With DFT-PBEsol, we obtain for NbTiB4 in P6/mmm a unit cell volume of 52.34 Å³, a number of atoms in the cell of 6 and a volume per atom of 8.723 Å³. With PET-OMat-S (machine-learned potential), we obtain for Ti2CrCoPt2Al2 in P4mm a unit cell volume of 112.8 Å³ and a number of atoms in the cell of 8.